Task: estimate the PBEsol result for PtZnSb (F-43m).
Answer: bulk modulus B_0 123 GPa

Task: estimate the r²SCAN+U result for Y₂VO₈As (I-4m2).
Answer: bulk modulus B_0 139 GPa

Q: What does PET-MAD-S 1.6 (machine-learned potential) give for BiNaKRb (P6₃mc)?
A: The bulk modulus B_0 is 9 GPa.

Q: What does PBEsol give for FeCr₃ (Pm-3n) (remark: doubtful)?
A: The bulk modulus B_0 is 288 GPa.

Q: What does SevenNet-0+D3(BJ) (machine-learned potential) give for SnBr₂I₂ (C2/c)?
A: The bulk modulus B_0 is 9 GPa.

Task: estimate the r²SCAN+rVV10 result for C₁₀H₁₂N₂O₄Zn (P2/c).
Answer: bulk modulus B_0 21 GPa

Q: What does r2SCAN give for BiTmO₃ (R3c)?
A: The bulk modulus B_0 is 59 GPa.

Q: What does r2SCAN give for Ni₇Mg₃B₂ (R-3m)?
A: The bulk modulus B_0 is 146 GPa.